When Ca3PBr3 [P21/m, #11] is calculated with r2SCAN+rVV10, the E_above_hull is 13 meV/atom, the crystal binding energy relative to isolated atoms is 4.13 eV/atom and the mass density is 3.19 g/cm³.
We ran r2SCAN meta-GGA on Hf2TaSi2 [P4/mbm] and found that its shear modulus μ is 122 GPa and its modulus of elasticity is 298 GPa.
When P-3m1 Ge2As2Te5(0001) on R-3c Al2O3(01-12), fit 2 is calculated with r2SCAN+rVV10, the work of separation is 0.408 J m⁻², the minimum atom–atom distance between film and substrate is 3.06 Å and the interface dipole is -0.271 eV.
We ran HSE06 hybrid DFT on a substitutional Mg impurity at the Ti site next to a missing O atom in anatase (TiO2) (remark: Mg_Ti–v_O(+2) is lower with its parts further apart; the host may rearrange around Mg_Ti–v_O(+2)) and found that its spin magnetic moment in the +2 charge state is 0 Bohr magnetons.
When the (11-20) facet of Rb2NaRhBr6 [P-3m1, #164] (11.0 Å film) is calculated with r2SCAN meta-GGA, the CBM depth below vacuum is 4.54 eV.
When a film of tetragonal tetrapalladium sulfide (001) on tetragonal zinc thiogallate (100) is calculated with r2SCAN+rVV10 (remark: this method failed a lab check: work of separation), the work of separation is 1.77 J m⁻².
We ran r2SCAN with HSE06 band edges on Nb3Au on a Ga2AsP(110) substrate (remark: this method failed its lab check) and found that its n-type barrier height is 0.92 eV and its p-type barrier height is 0.88 eV.
When ScIn4AlN6 [P3m1, #156] is calculated with HSE06 hybrid DFT, the computed maximum gap around the Fermi energy is 1.565 eV and the computed E_gap (HOMO-LUMO) is 1.565 eV.